DFT results

[PBEsol] ZrNbN in P4/nmm, #129: logarithmic mean energy of the phonons that couple = 19.1 meV, London penetration depth without defects = 52 nm, coherence length without defects = 62 nm, spread of the superconducting gap over the Fermi surface = 45 %, product of λ and the phonons' mean square energy = 457 meV²